* full-Heusler HfNi2Sn: PBEsol conventional cell volume (16 atoms) 238.3 Å³, volume per atom 14.89 Å³
* trigonal Ta2V2CN [P3m1, No. 156]: PBEsol conventional cell volume 72.04 Å³, number of formula units Z 1, volume per atom 12.01 Å³
* orthorhombic SnSe [Pnma, No. 62]: r2SCAN+rVV10 conventional cell volume (8 atoms) 218.4 Å³
* MgMn4S8 [F-43m]: r²SCAN conventional cell volume (52 atoms) 1007 Å³, volume per atom 19.37 Å³
* Co3Ni2 [P-3m1]: PBEsol conventional cell volume 103.7 Å³, number of formula units Z 2, volume per atom 10.37 Å³
* CaMgTe2 [P4/mmm]: optB88-vdW conventional cell volume (4 atoms) 120.4 Å³
* trigonal SbTe2 [P-3m1, No. 164]: vdW-DF3-opt2 conventional cell volume (Z = 4) 383.9 Å³
* K2NiF4-type Ba2ZrS4: BEEF-vdW conventional cell volume (14 atoms) 398.3 Å³
* MgZn5O6 [C2/m]: HSE06 conventional cell volume (Z = 2) 232.4 Å³
* rhombohedral MgPb3S3Se [R3m, No. 160]: AM05 conventional cell volume (hexagonal axes) 587.3 Å³, number of atoms in the cell 24
* orthorhombic Li2ZnSiSe2S2 [Pmn21, No. 31]: r²SCAN conventional cell volume 336.8 Å³, number of formula units Z 2
* tetragonal Sc5Pt4Mg [P4/mmm, No. 123]: MACE-MPA-0 (machine-learned potential) conventional cell volume 188.8 Å³, number of formula units Z 1, volume per atom 18.88 Å³
* cubic CuAgAuIn [F-43m, No. 216]: r²SCAN conventional cell volume (16 atoms) 272.6 Å³, volume per atom 17.04 Å³
* AlB2-type ScB2: revPBE conventional cell volume 30.60 Å³, number of atoms in the cell 3
* Al5As2P3 [R3m]: PET-OMat-S (machine-learned potential) conventional cell volume (hexagonal axes) 657.2 Å³, number of formula units Z 3
* Mn6CrO7 [P-4m2]: r2SCAN+U conventional cell volume 363.2 Å³, number of atoms in the cell 28